Formula; Space group; Case; Functional; Remark; Result
WMoSe4; #35; Mo self-interstitial, growth conditions most conducive to defect formation; r²SCAN+rVV10 with HSE06 band edges; -; "E_f(q = -2, EF = E_VBM) 7.63 eV; E_f(q = -3, EF = E_VBM) 9.74 eV"
SrScTe3; #12; -; DFT-PBEsol; doubtful; static εr 19